First-principles data

| formula | symmetry | case | method | remark | result |
|---|---|---|---|---|---|
| GaAg5Sr6 | Immm | - | r²SCAN | - | real relative permittivity (n² − k²) at 633 nm -1.5; imaginary part of the dielectric function at 633 nm 6.2 |
| K4GeO4 | P-1 | - | r²SCAN | without LO-TO splitting | ω_max(Γ) 712 cm-1 |
| orthorhombic TaLaO4 | - | +3% (100) biaxial strain, out-of-plane dimension fixed | DD-RSH-CAM | - | computed bandgap 6.23 eV |
| Ag3Pt | P-6m2 | - | r²SCAN | - | interband contribution to ε_2 at 3 eV 7.1; interband contribution to ε_2 at 5 eV 4.4 |
| Ba4FeNbO8 | Cmmm | - | HSE06 | - | net spin moment 0.00 Bohr magnetons per atom |
| Fe2Sr3O8 | R-3m | - | r2SCAN+U | - | VB1–VB2 splitting in the spin channel of the VBM 0.90 eV |
| Sc4GaBiO | Cmcm | - | r²SCAN | - | average Bader volume per Sc atom 12.7 Å³; average Bader volume per Ga atom 35.6 Å³; average Bader volume per Bi atom 39.9 Å³; average Bader volume per O atom 12.4 Å³ |
| Al4ZnP4S | R3m | - | LDA | doubtful: it includes the strain energy of another functional's geometry | formation energy -0.68 eV per atom |